First-principles data

HSE06+D3 run on RbAu [F-43m] finished: magnetic moment per atom = 0.0 Bohr magnetons per atom
DFT-r2SCAN run on Cu2TeSe [R3m] finished: interband imaginary permittivity ε″ at 3 eV = 1.7, interband imaginary permittivity ε″ at 5 eV = 6.4